First-principles data

P42/mnm MgF2(100) on C2/m Al2O3(100) by r2SCAN+rVV10 => interfacial work of separation 0.809 J m-2, shortest distance across the interface 1.86 Å, interfacial dipole energy 1.03 eV
Fm-3m CaF2(110) on P2/c Lu2WO6(001) by r2SCAN+rVV10 with HSE06 band edges => band offset VBM(CaF2) − VBM(Lu2WO6) -2.34 eV, band offset CBM(CaF2) − CBM(Lu2WO6) 2.41 eV
InAlN2 (Pmc21), N on Al's site by r2SCAN with HSE06 band edges => zero-phonon line for hole capture in charge state 0 1.48 eV, Franck-Condon shift d_FC for capture of a hole by a center of charge 0 0.39 eV, average phonon energy ⟨ħω⟩ for hole trapping at a defect of charge 0 81 meV, HR factor S, lower limit (h⁺ capture, charge state 0) 4.8, classical hole capture barrier (q = 0) 0.77 eV, PL peak position for radiative hole capture by the 0 charge state 1.09 eV
monoclinic MgN5O2P3Sr (#14) by HSE => calculated lowest direct bandgap 5.62 eV
monoclinic LaP4ScY2 (#10) by r²SCAN => mean atomic volume 23 Å^3/atom
monoclinic Li4N6Sn2Sr3 (#12) by r²SCAN => valence-band separation E_v1 − E_v2 0.09 eV
monoclinic AgBrF2Hg (#11) by r2SCAN+rVV10 => ΔE_hull 52 meV/atom, cohesive energy (E_coh) 2.55 eV/atom, mass per unit volume 7.51 g/cm^3, SOC-corrected formation energy -1.109 eV/atom
monoclinic La4N2Se3 (#15), H_i, at the allowed chemical potentials that minimize its formation energy by r2SCAN+rVV10 with HSE06 band edges => formation energy at the VBM for charge state +1 -0.98 eV, formation energy at the VBM for charge state -1 2.54 eV